DFT results

Crystal & Space group & Theory & Remark & Result \\
\hline
Ni15VSi8O32 & Cm & r2SCAN+U & - & magnetic moment 0.00 μB per formula unit \\
RbIrAsO6 & P312 & SCAN & another spin order may be lower & total spin moment 2.73 μB per formula unit \\
NaLuO2 & R-3m & r2SCAN+rVV10 & - & total magnetic moment per formula unit 0.00 μB \\
rock-salt CdSe & - & DFT-r2SCAN & - & net moment 0.00 μB/formula unit \\